Simulation summary

Zr6RuSn2 in P-62m, neutral hydrogen interstitial (H_{i}), cell size N_atoms = 27 by SOGGA → density of electronic states g(E) within roughly 0.4 eV on either side of the Fermi level 0.955 states/eV per atom
Nb3Mo5CN7 in Pm, neutral molybdenum monovacancy (V_{Mo}) (site 1 of 5), cell size N_atoms = 32 by optB88-vdW → density of electronic states g(E) within roughly 0.4 eV on either side of the Fermi level 0.402 states/eV per atom
Y2CSe in R-3m by vdW-DF3-opt1 → density of electronic states g(E) within roughly 0.4 eV on either side of the Fermi level 0.129 states/eV per atom
Zr3C2Si in P6_3/mmc, neutral oxygen interstitial (O_{i}), cell size N_atoms = 36 by DFT-PBEsol → density of electronic states g(E) within roughly 0.4 eV on either side of the Fermi level 0.277 states/eV per atom
Y2Pt3PdGa2 in P3m1 by DFT-r2SCAN → density of electronic states g(E) within roughly 0.4 eV on either side of the Fermi level 0.470 states/eV per atom
Ta2NbV3Mn6 in Cmmm by mBEEF → density of electronic states g(E) within roughly 0.4 eV on either side of the Fermi level 0.353 states/eV per atom
Ca3LaRh4Sn8 in Cm, pressurized to 2 GPa by DFT-r2SCAN → density of electronic states g(E) within roughly 0.4 eV on either side of the Fermi level 0.370 states/eV per atom
Sc2NiZn3 in R-3m by TM → density of electronic states g(E) within roughly 0.4 eV on either side of the Fermi level 0.809 states/eV per atom
Zr3Cr8Al in P3m1, W substituting for Zr (next to 12 Cr and 4 Zr), 1 in 9 by DFT-HSE06 → density of electronic states g(E) within roughly 0.4 eV on either side of the Fermi level 0.655 states/eV per atom
Cu3AsS4 in P-43m, tantalum substituting for arsenic (Ta_{As}), substituted fraction x = 1/4 by DFT-r2SCAN (remark: doubtful: the average over energy may be far from the value at the Fermi level itself, and can even change the other way) → density of electronic states g(E) within roughly 0.4 eV on either side of the Fermi level 0.337 states/eV per atom
CaPd2GaGe in P4/nmm, neutral gallium self-interstitial (Ga_{i}), cell size N_atoms = 30 by DFT-r2SCAN → density of electronic states g(E) within roughly 0.4 eV on either side of the Fermi level 0.453 states/eV per atom
Sc3Te4 in I-43d by DFT (LDA) → density of electronic states g(E) within roughly 0.4 eV on either side of the Fermi level 0.813 states/eV per atom
MgCuSi in P31m, neutral magnesium-on-silicon antisite defect (Mg_{Si}) (next to 3 Cu and 6 Mg), cell size N_atoms = 27 by DFT-PBEsol → density of electronic states g(E) within roughly 0.4 eV on either side of the Fermi level 0.350 states/eV per atom
Hf2STe3 in C2/m by r2SCAN+D3(BJ) → density of electronic states g(E) within roughly 0.4 eV on either side of the Fermi level 0.176 states/eV per atom
CaZn2Al2 in Fmmm by DFT (LDA) → density of electronic states g(E) within roughly 0.4 eV on either side of the Fermi level 0.345 states/eV per atom
HfZrSn2Se2Te6 in Pm by r2SCAN+rVV10 → density of electronic states g(E) within roughly 0.4 eV on either side of the Fermi level 0.374 states/eV per atom
Ti5Cu2Al3 in P-1 by DFT-r2SCAN → density of electronic states g(E) within roughly 0.4 eV on either side of the Fermi level 0.854 states/eV per atom
TiTa2Nb3C3 in R3, neutral nitrogen interstitial (N_{i}), cell size N_atoms = 36 by DFT-PBEsol → density of electronic states g(E) within roughly 0.4 eV on either side of the Fermi level 0.456 states/eV per atom
AuAg5Sn6 in P-3m1, on the lattice of AuCu5Sn6 by TPSS → density of electronic states g(E) within roughly 0.4 eV on either side of the Fermi level 0.301 states/eV per atom
VW3O8 in Pmmn by DFT-r2SCAN → density of electronic states g(E) within roughly 0.4 eV on either side of the Fermi level 0.337 states/eV per atom
Yb4As3 in I-43d by DFT-PBEsol → density of electronic states g(E) within roughly 0.4 eV on either side of the Fermi level 0.605 states/eV per atom
LaAu2Sn2 in P4/nmm by OFR2 (remark: doubtful) → density of electronic states g(E) within roughly 0.4 eV on either side of the Fermi level 0.382 states/eV per atom
Sc6Ni2Ru3 in Immm by SOGGA → density of electronic states g(E) within roughly 0.4 eV on either side of the Fermi level 0.537 states/eV per atom
K2NiBr5 in P4/mmm by DFT-PBEsol → density of electronic states g(E) within roughly 0.4 eV on either side of the Fermi level 0.241 states/eV per atom